Computed values

- ScTiP (P4/nmm): r2SCAN (remark: the magnetic order is undecided) max. atomic moment 0.15 μ_B, saturation magnetisation μ_0M_s 0.10 T, abs((N_↑ − N_↓)/(N_↑ + N_↓)) at E_F 12 %, energy change from FM to the most stable non-FM ordering 4 meV per magnetic atom